First-principles data

When a strontium vacancy in α-SrCN₂ in Pnma, #62 is calculated with r2SCAN with HSE06 band edges (remark: further charges may be stable), the unpaired electrons (charge 0) is 0.00, the unpaired electrons (charge -1) is 1 and the unpaired electrons (charge -2) is 0.00.

When a carbon atom occupying a phosphorus lattice site in Sr₃P₄ in Fdd2, #43 (Wyckoff site 16b, x = 0.08, y = 0.5, z = 1.0) is calculated with r2SCAN+rVV10 with HSE06 band edges, the unpaired electrons (charge +1) is 0.00, the unpaired electrons (charge 0) is 1 and the unpaired electrons (charge -1) is 0.00.